{"compound": "Ba2CuSi2O7", "space_group": "P-421m", "system": "Ba 3d5/2 core-level photoemission", "method": "HSE06", "binding energy with respect to the top of the valence band [eV]": 773.39}
{"compound": "AuLa on amorphous HfO2", "method": "r²SCAN", "remark": "a learned potential made the glass", "metal work function after separation from the dielectric [eV]": 2.65, "work of separation with slabs frozen at the interface geometry [J m⁻²]": 2.72}
{"compound": "Ta3Bi5", "space_group": "Cccm", "method": "r2SCAN+rVV10", "calculated density [g/cm3]": 11.53, "ΔE vs. competing phases [meV/atom]": 22, "energy of cohesion [eV atom⁻¹]": 4.70, "D(EF) [per eV per atom]": 0.48}
{"compound": "carbonyl azide", "space_group": "Pnma", "method": "r2SCAN+rVV10", "bulk modulus [GPa]": 12}
{"compound": "BaPd2AsP", "space_group": "I4/mmm", "method": "r²SCAN", "4p-projected electron count per As site in the occupied bands": 3.9, "As 4p-band center vs. EF (occupied states) [eV]": -3.20, "3p-projected electron count per P site in the occupied bands": 3.8, "P 3p-band center vs. EF (occupied states) [eV]": -3.55}
{"compound": "film of Ni3B on 4H-SiC(000-1)", "method": "r2SCAN with HSE06 band edges", "remark": "this method failed its lab check", "φBn [eV]": 1.21, "φBp [eV]": 1.92}
{"compound": "ordered ZnSe0.25S0.75", "space_group": "Pmn21", "method": "r²SCAN", "shear modulus of elasticity [GPa]": 34, "Young's modulus E [GPa]": 88}
{"compound": "K2BiInBr6", "space_group": "R3", "method": "HSE06", "computed smallest direct gap [eV]": 2.21, "computed Eg^SOC [eV]": 1.15, "computed minimum direct band gap with spin-orbit coupling [eV]": 1.15}
{"compound": "D022 VPt3", "system": "uniaxial strain ε = +1.5% along [110]", "method": "MEAM (force field)", "lowest optical-branch frequency at the BZ center (negative for an imaginary mode) [1/cm]": 117.4}
{"compound": "Ir6Sn5B2", "space_group": "P-62m", "system": "holes", "method": "HSE06 + SOC", "thermoelectric power (TEP) at 600 K with doping of 1e+18 per cubic centimetre [μV K⁻¹]": 3, "thermoelectric power (TEP) at 600 K with doping of 1e+19 per cubic centimetre [μV K⁻¹]": 3, "thermoelectric power (TEP) at 600 K with doping of 1e+20 per cubic centimetre [μV K⁻¹]": 3, "thermoelectric power (TEP) at 600 K with doping of 1e+21 per cubic centimetre [μV K⁻¹]": 12}
{"compound": "Ti3Rh2Si3", "space_group": "Cmcm", "method": "r²SCAN", "ρλ product along the least favorable axis [×10⁻¹⁶ Ω m²]": 18.5}
{"compound": "NaRhZrO4", "space_group": "Imma", "system": "point defect Er_Na", "method": "HSE06", "remark": "4f levels left out", "ε(+2/0) − Ev [eV]": 1.58, "Ec − ε(+2/0) [eV]": 1.50, "ε(0/−1) − Ev [eV]": 2.00, "Ec − ε(0/−1) [eV]": 1.08}